compound; symmetry; functional; result
orthorhombic Hf1 Mg1 Mn1 S4; Imma, #74; r2SCAN and PBEsol+U; "high-frequency dielectric constant 7.00; lattice contribution to the static dielectric constant 12.4; refractive index 2.65; optical anisotropy Δn 0.309; normal-incidence reflectance below the band gap 0.204; electronic contribution to the polarizability 23.8 Å³ per formula unit"
Sr2ScRuO6; Fm-3m; HSE06; "high-frequency dielectric constant 5.20; refractive index 2.28; optical anisotropy Δn 0.000; normal-incidence reflectance below the band gap 0.152; electronic contribution to the polarizability 17.7 Å³ per formula unit"
Ba5Au2O8; I4/mmm; r2SCAN; "high-frequency dielectric constant 4.53; lattice contribution to the static dielectric constant 12.8; refractive index 2.13; optical anisotropy Δn 0.173; normal-incidence reflectance below the band gap 0.130; electronic contribution to the polarizability 33.9 Å³ per formula unit"
orthorhombic silver(III) oxide; Fdd2, #43; r2SCAN; "high-frequency dielectric constant 11.4; lattice contribution to the static dielectric constant 1.61; refractive index 3.37; optical anisotropy Δn 0.779; normal-incidence reflectance below the band gap 0.294; electronic contribution to the polarizability 11.6 Å³ per formula unit"
triclinic O9 P2 Ti2; P1̄, #2; HSE06; "high-frequency dielectric constant 2.88; refractive index 1.70; optical anisotropy Δn 0.108; normal-incidence reflectance below the band gap 0.067; electronic contribution to the polarizability 18.2 Å³ per formula unit"
LiCdBO3; P-6; HSE06; "high-frequency dielectric constant 3.01; refractive index 1.74; optical anisotropy Δn 0.066; normal-incidence reflectance below the band gap 0.072; electronic contribution to the polarizability 6.22 Å³ per formula unit"